DFT results

Q: What does r2SCAN give for ScCo3Si2 (C2/m)?
A: The volume is 12.8 Å³/atom.

Task: estimate the r2SCAN+U and HSE06 result for FeScO3 (P63/mmc).
Answer: static permittivity 24.5

Task: estimate the HSEsol result for intermetallic Sc2HfGa (#123).
Answer: volume 20.6 Å³/atom

Q: What does PBEsol give for ordered In0.75Ga0.25As (#38)?
A: The volume is 28.3 Å³/atom.

Q: What does r2SCAN give for NbPd3 on Ge(111)?
A: The interface energy is 0.18 J/m².

Task: estimate the HSE06 + SOC result for electrons in BiAsSe3 (#11).
Answer: highest power factor over relaxation time (300 K) 5.7 ×10¹⁰ W/(m K² s), highest power factor over relaxation time (600 K) 14 ×10¹⁰ W/(m K² s) and highest power factor over relaxation time (900 K) 23 ×10¹⁰ W/(m K² s)

Q: What does PET-OMat-S (machine-learned potential) give for intermetallic Mg4Pt2PdAu (#166)?
A: The elastic constant C11 is 167.3 GPa, the elastic constant C12 is 83.52 GPa, the elastic constant C13 is 60.35 GPa, the elastic constant C33 is 189.4 GPa and the elastic constant C44 is 19.36 GPa.

Task: estimate the r2SCAN result for a Bi2Cu2O2TeSe(100) slab (#99) (terminated by BiCuOTe over BiCuOSe, from the bulk band edges).
Answer: surface electron affinity 3.87 eV

Task: estimate the r2SCAN+rVV10 result for a film of hexagonal Sr(10-10) on tetragonal Nb3Si2(100), coincidence cell 2.
Answer: work of separation 1.80 J/m², shortest distance across 3.05 Å and contact potential -0.740 eV

Q: What does r2SCAN give for MgMn4GaC2 (P-6m2)?
A: The bulk modulus is 128 GPa.

Q: What does r2SCAN give for a (01-12)-oriented surface of zinc palladium fluoride ZnPdF6 (#148) (terminated by F over 2 F, from the bulk band edges)?
A: The surface electron affinity is 7.53 eV.

Q: What does r2SCAN+rVV10 with HSE06 band edges give for a sulfur-site vacancy (VS) in ordered CdSe0.5S0.5 (#156) (remark: further charges may be stable)?
A: The zero phonon line (hole capture at charge +1) is 1.31 eV and the classical barrier to nonradiative capture (hole capture at charge +1) is 0.00 eV.